First-principles data

[r²SCAN+rVV10] Y2AgSb4 (#115): yttrium 4d occupation number per atom = 2.2, occupied Y 4d band center relative to the Fermi level = -2.46 eV, silver 4d occupation number per atom = 9.7, occupied Ag 4d band center relative to the Fermi level = -5.36 eV, antimony 5s occupation number per atom = 1.6, occupied Sb 5s band center relative to the Fermi level = -9.24 eV
[r²SCAN+rVV10] C12H36I4O6S6Zn (#148): oxygen 2p occupation number per atom = 4.9, band center ε_2p − E_VBM of occupied O states = -3.63 eV, sulfur 3p occupation number per atom = 2.7, band center ε_3p − E_VBM of occupied S states = -4.95 eV, iodine 5p occupation number per atom = 5.3, band center ε_5p − E_VBM of occupied I states = -1.08 eV
[r2SCAN meta-GGA] Ni2Cu3Zn3 (#47): nickel 3d occupation number per atom = 9.1, occupied Ni 3d band center relative to the Fermi level = -1.77 eV, copper 3d occupation number per atom = 9.8, occupied Cu 3d band center relative to the Fermi level = -3.36 eV, zinc 3d occupation number per atom = 10, occupied Zn 3d band center relative to the Fermi level = -7.71 eV
[r2SCAN meta-GGA] La2NiIrGe4 (#38): iridium 5d occupation number per atom = 8.1, occupied Ir 5d band center relative to the Fermi level = -2.98 eV, germanium 4s occupation number per atom = 1.4, occupied Ge 4s band center relative to the Fermi level = -8.86 eV, germanium 4p occupation number per atom = 2.8, occupied Ge 4p band center relative to the Fermi level = -3.16 eV
[r2SCAN meta-GGA] MnNi2Ga2 (#164): manganese 3d occupation number per atom = 5.6, occupied Mn 3d band center relative to the Fermi level = -2.88 eV, nickel 3d occupation number per atom = 8.9, occupied Ni 3d band center relative to the Fermi level = -2.10 eV, gallium 4s occupation number per atom = 1.2, occupied Ga 4s band center relative to the Fermi level = -6.95 eV
[r²SCAN+rVV10] C12H12Br4O2 (#15): bromine 4p occupation number per atom = 5.0, band center ε_4p − E_VBM of occupied Br states = -2.22 eV
[r2SCAN meta-GGA] Ti3CS (#63): titanium 3d occupation number per atom = 3.0, occupied Ti 3d band center relative to the Fermi level = -2.46 eV, carbon 2p occupation number per atom = 3.4, occupied C 2p band center relative to the Fermi level = -3.73 eV, sulfur 3p occupation number per atom = 4.6, occupied S 3p band center relative to the Fermi level = -6.21 eV
[r²SCAN+rVV10] Sn(IO3)4 (#2): tin 5s occupation number per atom = 0.6, band center ε_5s − E_VBM of occupied Sn states = -7.37 eV, tin 5p occupation number per atom = 0.9, band center ε_5p − E_VBM of occupied Sn states = -4.94 eV, iodine 5p occupation number per atom = 2.2, band center ε_5p − E_VBM of occupied I states = -5.15 eV
[r2SCAN meta-GGA] Co2PtSn4 (#166): tin 5p occupation number per atom = 2.6, occupied Sn 5p band center relative to the Fermi level = -3.59 eV
[r2SCAN meta-GGA] Ba2CaBiO5 (Cmc21): barium 5p occupation number per atom = 5.9, occupied Ba 5p band center relative to the Fermi level = -11.81 eV, bismuth 6s occupation number per atom = 1.4, occupied Bi 6s band center relative to the Fermi level = -9.36 eV, bismuth 6p occupation number per atom = 1.3, occupied Bi 6p band center relative to the Fermi level = -4.75 eV
[r2SCAN meta-GGA] La6Co2Al (#71): aluminum 3p occupation number per atom = 2.1, occupied Al 3p band center relative to the Fermi level = -1.39 eV
[r2SCAN meta-GGA] NbIr3Ga2 (#123): niobium 4d occupation number per atom = 4.1, occupied Nb 4d band center relative to the Fermi level = -2.76 eV, iridium 5d occupation number per atom = 8.0, occupied Ir 5d band center relative to the Fermi level = -3.26 eV, gallium 4s occupation number per atom = 1.0, occupied Ga 4s band center relative to the Fermi level = -8.42 eV
[r2SCAN meta-GGA] BaPt2CuGa4 (#166): gallium 4s occupation number per atom = 1.2, occupied Ga 4s band center relative to the Fermi level = -6.65 eV, gallium 4p occupation number per atom = 2.3, occupied Ga 4p band center relative to the Fermi level = -3.79 eV
[r2SCAN meta-GGA] YPdIn4 (#63): yttrium 4d occupation number per atom = 2.0, occupied Y 4d band center relative to the Fermi level = -2.29 eV, palladium 4d occupation number per atom = 9.3, occupied Pd 4d band center relative to the Fermi level = -3.70 eV, indium 5s occupation number per atom = 1.1, occupied In 5s band center relative to the Fermi level = -5.90 eV
[r2SCAN meta-GGA] Ba2Au3InGe4 (#115): indium 5p occupation number per atom = 2.1, occupied In 5p band center relative to the Fermi level = -4.23 eV, germanium 4s occupation number per atom = 1.6, occupied Ge 4s band center relative to the Fermi level = -8.30 eV, germanium 4p occupation number per atom = 3.2, occupied Ge 4p band center relative to the Fermi level = -2.96 eV
[r²SCAN+U] ZnNiPdF6 (#163): fluorine 2p occupation number per atom = 5.7, band center ε_2p − E_VBM of occupied F states = -3.93 eV